First-principles data

Within DFT-r2SCAN, InLi5O4 [No. 10] is found to have an electron density of states mass of 0.54 m_e, an effective density of conduction states at 300 K of 9.9e+18 per cm³, a distance to the next conduction band of 3.42 eV, a hole mass of 2.1 m_e, a hole density of states mass of 3.0 m_e and an effective density of valence states at 300 K of 1.3e+20 per cm³. xenotime-type DyAsO4 was studied in DFT-r2SCAN, where its vibrational free energy (50 K) equals 72 meV/atom, its vibrational free energy (100 K) equals 71 meV/atom, its vibrational free energy (200 K) equals 61 meV/atom, its vibrational free energy (298 K) equals 45 meV/atom, its vibrational free energy (600 K) equals -42 meV/atom and its vibrational free energy (1000 K) equals -210 meV/atom. Co2LaCsBr8 [No. 148] was studied in DFT-HSE06, where its calculated least direct gap equals 3.74 eV. N-type carriers in Au7Rb3 [No. 65] was studied in r²SCAN with spin–orbit coupling (remark: The undoped crystal's own electrons and holes change the coefficient by 10 μV/K or more up to 10²¹ per cm³ at 300 K, up to 10²¹ at 600 K and up to 10²¹ at 900 K, and the second set's often at heavier doping and lower temperature too. Those values hang on the overlap, and on giving electrons and holes the same relaxation time. r2SCAN can close a real gap. HSE06 gives these bands no gap), where its Seebeck coefficient at 900 K (doping 1e+18 per cm³) equals -2 μV/K, its Seebeck coefficient at 900 K (doping 1e+19 per cm³) equals -2 μV/K, its Seebeck coefficient at 900 K (doping 1e+20 per cm³) equals -2 μV/K and its Seebeck coefficient at 900 K (doping 1e+21 per cm³) equals 0 μV/K. Within r²SCAN+rVV10 with HSE06 band edges, the Os(0001)/GaPO4(01−12) interface is found to have an electron barrier of 2.95 eV. NdCdPO [R-3m] was studied in DFT-r2SCAN, where its mean electron effective mass equals 0.83 electron masses. Within r²SCAN+rVV10, CaLaBiTe [R3m] is found to have a band centre from the valence band top (filled shells, Bi 6p) of -1.16 eV, an electrons per atom (filled shells, Te 5s) of 1.7, a band centre from the valence band top (filled shells, Te 5s) of -11.03 eV, an electrons per atom (filled shells, Te 5p) of 4.9 and a band centre from the valence band top (filled shells, Te 5p) of -2.71 eV. Within r²SCAN+rVV10, SrBa4S5 [No. 71] is found to have a mean electron effective mass of 0.45 electron masses. Ir5Ni [No. 59] was studied in r²SCAN+DMFT at 600 K with a fixed double counting, where its magnetic ions' share of the states at the poorer edge of the gap by DMFT, taken as 0 if there is no gap or a wide band sets it equals 0.00 %. Within r²SCAN+U, VAlKF6 [No. 74] is found to have a quadrupole coupling size (Al) of 4.38 MHz, a highest NQR line (Al) of 1.31 MHz, a field gradient Vzz (V) of -2.58 ×10²¹ V/m², a field gradient's asymmetry (V) of 0.74, a quadrupole coupling size (V) of 3.24 MHz and a highest NQR line (V) of 0.655 MHz. CrPt2Se6 [No. 12] was studied in r²SCAN+rVV10 (remark: without LO-TO splitting), where its highest zone-center phonon frequency equals 253 cm⁻¹. Within DFT-PBEsol, the neutral Ne interstitial in GaRbSbH [No. 156] (pure-element reservoirs, 36-atom supercell) is found to have a formation energy of 0.69 eV.